DFT results

DFT (r2SCAN) gives BiZnVO₅ (bismuth zinc vanadium oxide) [P2₁/c, monoclinic] a second-order elastic constant C11 of 116 GPa, a second-order elastic constant C12 of 45.9 GPa, a second-order elastic constant C13 of 53.2 GPa, a second-order elastic constant C22 of 127 GPa, a second-order elastic constant C23 of 48.9 GPa and a second-order elastic constant C33 of 120 GPa.
DFT (r2SCAN) gives Pt2ZnGa2 [P-3m1] a second-order elastic constant C11 of 212 GPa, a second-order elastic constant C12 of 117 GPa, a second-order elastic constant C13 of 123 GPa, a second-order elastic constant C33 of 255 GPa, a second-order elastic constant C44 of 46.4 GPa and a second-order elastic constant C14 of -11.9 GPa.
r2SCAN+rVV10 gives LaPdScTe₃ (lanthanum palladium scandium telluride) [P2₁/m, monoclinic] a second-order elastic constant C46 of -2.1 GPa.
r2SCAN+rVV10 predicts that ordered CsBr₀.₂₅Cl₀.₇₅ [Pm3̄m, cubic] has a second-order elastic constant C11 of 38.5 GPa, a second-order elastic constant C12 of 3.9 GPa and a second-order elastic constant C44 of 2.5 GPa.
DFT (r2SCAN) gives YBiRu₂O₇ (yttrium bismuth ruthenium oxide) [Imma, orthorhombic] a second-order elastic constant C11 of 295 GPa, a second-order elastic constant C12 of 130 GPa, a second-order elastic constant C13 of 138 GPa, a second-order elastic constant C22 of 312 GPa, a second-order elastic constant C23 of 121 GPa and a second-order elastic constant C33 of 307 GPa.
DFT (r2SCAN) gives In₂Hf₄CP [P3̄m1, trigonal] a second-order elastic constant C11 of 231 GPa, a second-order elastic constant C12 of 69.1 GPa, a second-order elastic constant C13 of 78.5 GPa, a second-order elastic constant C33 of 216 GPa, a second-order elastic constant C44 of 86.0 GPa and a second-order elastic constant C14 of 7.1 GPa.
DFT (r2SCAN) predicts that Ti₃TaAl₂C₂ (titanium tantalum aluminum carbide) [P3m1, trigonal] has a second-order elastic constant C11 of 346 GPa, a second-order elastic constant C12 of 75.9 GPa, a second-order elastic constant C13 of 79.2 GPa, a second-order elastic constant C33 of 302 GPa, a second-order elastic constant C44 of 131 GPa and a second-order elastic constant C14 of -3.5 GPa.
r2SCAN+U gives Fe₂Na₃SbO₆ [C2/m, monoclinic] a second-order elastic constant C46 of -17.2 GPa.
r2SCAN+rVV10 gives Cu₂InTe₃ (copper indium telluride) [Cc, monoclinic] a second-order elastic constant C44 of 13.6 GPa, a second-order elastic constant C55 of 15.7 GPa, a second-order elastic constant C66 of 20.2 GPa, a second-order elastic constant C15 of 7.0 GPa, a second-order elastic constant C25 of -6.8 GPa and a second-order elastic constant C35 of 1.3 GPa.
DFT (r2SCAN) gives Bi₆ZrO₁₆P₂ [C2, monoclinic] a second-order elastic constant C46 of 2.0 GPa.
DFT (r2SCAN) gives intermetallic CaAuAl [P4/nmm, tetragonal] a second-order elastic constant C11 of 110 GPa, a second-order elastic constant C12 of 30.6 GPa, a second-order elastic constant C13 of 53.2 GPa, a second-order elastic constant C33 of 96.4 GPa, a second-order elastic constant C44 of 36.6 GPa and a second-order elastic constant C66 of 27.1 GPa.
DFT (r2SCAN) gives Ba3Mg7Sn4 [C2/m] a second-order elastic constant C44 of 34.3 GPa, a second-order elastic constant C55 of 20.3 GPa, a second-order elastic constant C66 of 31.6 GPa, a second-order elastic constant C15 of -2.1 GPa, a second-order elastic constant C25 of -2.2 GPa and a second-order elastic constant C35 of 5.2 GPa.
DFT (r2SCAN) gives K₂RuONCl₅ (potassium pentachloronitrosylruthenate(II)) [Pnma, orthorhombic] a second-order elastic constant C44 of 6.1 GPa, a second-order elastic constant C55 of 7.2 GPa and a second-order elastic constant C66 of 6.1 GPa.
DFT (r2SCAN) predicts that Sc2Pd5Au5 [C2/m] has a second-order elastic constant C46 of -2.5 GPa.
DFT (r2SCAN) predicts that intermetallic Ir₂CuZn [C2/m, monoclinic] has a second-order elastic constant C11 of 389 GPa, a second-order elastic constant C12 of 144 GPa, a second-order elastic constant C13 of 181 GPa, a second-order elastic constant C22 of 413 GPa, a second-order elastic constant C23 of 203 GPa and a second-order elastic constant C33 of 373 GPa.
DFT (r2SCAN) gives Cu₆La₂CaBa₃O₁₃ [Cm, monoclinic] a second-order elastic constant C11 of 220 GPa, a second-order elastic constant C12 of 93.9 GPa, a second-order elastic constant C13 of 53.8 GPa, a second-order elastic constant C22 of 215 GPa, a second-order elastic constant C23 of 56.1 GPa and a second-order elastic constant C33 of 132 GPa.